Q: What does r²SCAN give for rhombohedral Li3Ir2Ga3 intermetallic [No. 160]?
A: The convex hull distance ΔE_hull is 0.0 meV per atom, the cohesive energy (E_coh) is 3.97 eV/atom, the electronic density of states at the Fermi level N(E_F) is 0.30 per eV per atom, the γ_band is 5.60 mJ/(mol K²), the mass density is 9.45 g cm⁻³ and the formation energy E_f calculated with spin–orbit coupling (SOC) is -0.522 eV/atom.